With LDA, we obtain for MgPd2Ga (P4/mmm) a formation energy per atom of -0.73 eV per atom.
With r2SCAN+rVV10, we obtain for AlTlZnSeS2Te (P1, No. 1) a formation energy per atom of -0.69 eV per atom.
With GGA-PBEsol, we obtain for InZnHf2 (P4/mmm, No. 123) a formation energy per atom of -0.20 eV per atom.
With r²SCAN, we obtain for FePd5Al2 (Pbam) a formation energy per atom of -0.61 eV per atom.